Within r2SCAN, Y3CuGe3 in C2/m is found to have an Im ε$_{inter}$ at ħω = 3 eV of 13 and an Im ε$_{inter}$ at ħω = 5 eV of 9.1.
Within r2SCAN, Mg$_5$Pd$_6$Si in No. 65 is found to have an Im ε$_{inter}$ at ħω = 0.5 eV of 79, an Im ε$_{inter}$ at ħω = 0.75 eV of 30, an Im ε$_{inter}$ at ħω = 1 eV of 16, an Im ε$_{inter}$ at ħω = 1.25 eV of 9.3, an Im ε$_{inter}$ at ħω = 1.5 eV of 6.0 and an Im ε$_{inter}$ at ħω = 2 eV of 5.9.